LDA+SOC predicts that CaYSbS in R3m has a near-Fermi-level density of states (DOS, window half-width ≈ 0.2 eV) of 0.114 states/eV per atom.
PBEsol predicts that AgSn₂ in Fm3̄m ((111) plane strained biaxially by -0.8%) (remark: doubtful) has a near-Fermi-level density of states (DOS, window half-width ≈ 0.2 eV) of 0.515 states/eV per atom and a ⟨vF⟩ of 10.30 10⁵ m/s.
SCAN+rVV10 gives Hf₈Pt in I4/mmm a near-Fermi-level density of states (DOS, window half-width ≈ 0.2 eV) of 1.319 states/eV per atom.
PBEsol predicts that the ScVFe₂ (110) surface in P4/mmm (10.3 Å thick film) has a near-Fermi-level density of states (DOS, window half-width ≈ 0.2 eV) of 0.953 states/eV per atom.
r²SCAN predicts that the Sr₃Mg₂Al₄ (010) surface in C2/m (9.6 Å thick film) has a near-Fermi-level density of states (DOS, window half-width ≈ 0.2 eV) of 0.532 states/eV per atom.
LDA gives Y₂PtAl₃ in R3̄m a near-Fermi-level density of states (DOS, window half-width ≈ 0.2 eV) of 0.607 states/eV per atom.
LDA gives the AgAl₃ (100) surface in P4/nmm (8.6 Å thick film) a near-Fermi-level density of states (DOS, window half-width ≈ 0.2 eV) of 0.392 states/eV per atom.
PBEsol gives Mg₄ZrAg₅ in P4/mmm a near-Fermi-level density of states (DOS, window half-width ≈ 0.2 eV) of 0.472 states/eV per atom.
PBEsol predicts that antiperovskite La₃InO in Pm3̄m (under uniaxial strain of +2.25% in the [110] direction, other dimensions fixed) has a near-Fermi-level density of states (DOS, window half-width ≈ 0.2 eV) of 0.631 states/eV per atom, a strain energy per atom of 4.822 meV per atom and a stress along the uniaxial loading direction (positive for tension) of 2.622 GPa.
PBEsol gives RuCuSn in P4/nmm a near-Fermi-level density of states (DOS, window half-width ≈ 0.2 eV) of 0.847 states/eV per atom, a Voigt–Reuss–Hill shear modulus of 47.52 GPa, a VRH-averaged elastic modulus E of 130.0 GPa, an elastic constant C11 of 184.9 GPa, an elastic constant C12 of 156.0 GPa and an elastic constant C13 of 140.8 GPa.
SG4 gives TaV₂Si₆ in C222 (at a pressure of 5 GPa) a near-Fermi-level density of states (DOS, window half-width ≈ 0.2 eV) of 0.485 states/eV per atom.
SOGGA gives VO2 in Fmm2 (on the lattice of TaO2) a near-Fermi-level density of states (DOS, window half-width ≈ 0.2 eV) of 0.486 states/eV per atom, a ⟨vF⟩ of 1.691 10⁵ m/s, an electron spin polarization in an energy window around EF of -52.53 % and a highest spin moment of any atom of 0.586 μB.
optB88-vdW predicts that BaPtSi₃ in I4mm has a near-Fermi-level density of states (DOS, window half-width ≈ 0.2 eV) of 0.335 states/eV per atom.
PBEsol gives Ca₃Ag₂Ga in P4/mmm ((100) plane strained biaxially by -2%) a near-Fermi-level density of states (DOS, window half-width ≈ 0.2 eV) of 0.620 states/eV per atom and a half-trace of the in-plane stress tensor (compression negative) of -1.459 GPa.
vdW-DF-cx gives 1T-titanium(IV) sulfide in P3̄m1 (shear strain of +3.38% between the [112̄0] and [11̄00] directions) a near-Fermi-level density of states (DOS, window half-width ≈ 0.2 eV) of 0.184 states/eV per atom, a ⟨vF⟩ of 3.070 10⁵ m/s, a strain energy per atom of 4.001 meV per atom and a shear stress τ of 2.042 GPa.
r²SCAN gives Co2Pd2Ni in R3m a near-Fermi-level density of states (DOS, window half-width ≈ 0.2 eV) of 1.043 states/eV per atom, an electron spin polarization in an energy window around EF of -66.71 % and a highest spin moment of any atom of 1.987 μB.